{"compound": "TlAgMnBr₅", "space_group": "C2/c", "method": "HSE06", "computed energy band gap [eV]": 0.00}